Simulation summary

Zn4(P2S6)3 (C2/m)
functional: strained cells' levels (r2SCAN, without spin-orbit coupling)
holes' deformation potential: 1.1 eV

Si2 Sn1 Te6 (#15), temperature: 600, bands: hse06, carriers: holes, doping: 19
functional: strained cells' levels (r2SCAN, without spin-orbit coupling)
holes' deformation potential: 2.0 eV